DFT results

SrIn₅Al in P4/mmm by r2SCAN -> mean atoms-in-molecules (AIM) charge on Sr 1.27 e, mean atoms-in-molecules (AIM) charge on In -0.33 e, mean atoms-in-molecules (AIM) charge on Al 0.40 e
TlAg₂PbF₈ in P2/m by r2SCAN -> Curie point temperature 35 K, mean-field ordering temperature 102 K, Curie–Weiss temperature 102 K, energy span of the magnon dispersion 210 meV